Computed values

At the DFT-r2SCAN level, RbNdTa2O6 in P1, triclinic shows a unit cell volume (80 atoms) of 1190 Å³.
At the SG4 level, Hf2ZrRh in P4/mmm shows a conventional cell volume of 76.84 Å³, a number of atoms in the cell of 4 and a volume per atom of 19.21 Å³.